Computed values

| crystal | space group | theory | remark | result |
|---|---|---|---|---|
| Sr₃NiO₅ | #123 | r2SCAN+U | - | unit cell volume 251.5 Å³; number of atoms in the cell 18 |
| CI₄ (tetraiodomethane) | #43 | HSE06+D3 | - | unit cell volume 1691 Å³; number of formula units Z 8; volume per atom 42.27 Å³ |
| Cd₄Zn₂Se₃STe₂ | #5 | SevenNet-l3i5 (machine-learned potential) | - | unit cell volume (24 atoms) 697.3 Å³ |
| TlNaCdO₂ | #12 | HSE06 | - | unit cell volume (20 atoms) 368.3 Å³ |
| PbO | Pmn21 | LDA | doubtful | unit cell volume (Z = 2) 70.26 Å³ |
| Mg₂AgRh | #225 | PBEsol | - | unit cell volume (Z = 4) 254.2 Å³ |
| NaAgO | #139 | PET-MAD-S 1.6 (machine-learned potential) | - | unit cell volume (Z = 8) 407.0 Å³ |
| Ta8Os3Ir5Be3Al3Sn5 | R3m | r2SCAN | - | unit cell volume (hexagonal axes, Z = 3) 1398 Å³; volume per atom 17.26 Å³ |